Calculated properties

We ran r²SCAN on RhRu<sub>4</sub>Y<sub>5</sub> (P4/mmm, #123) (remark: metallic, and in good metals electrons carry most of the heat) and found that its bulk over shear modulus is 2.38, its longitudinal sound speed is 4.79 km/s, its transverse sound speed is 2.48 km/s, its mean sound speed is 2.78 km/s, its Debye temperature is 307 K and its minimum lattice thermal conductivity is 0.75 W/(m K).